compound	symmetry	theory	result
Cu3Ru3Nb2	P-3m1	GGA-PBEsol	cell volume (Z = 2) 220.1 Å³
Ru<sub>6</sub>AlSi	P4/mmm	GGA-PBEsol	volume of the conventional unit cell (8 atoms) 106.8 Å³
BaMnV<sub>2</sub>O<sub>8</sub>	C2/m	r2SCAN+U	unit-cell volume (Z = 2) 349.7 Å³; volume per atom 14.57 Å³
K2TiSe3	Cmc21	r²SCAN	cell volume V 724.8 Å³; number of atoms in the cell 24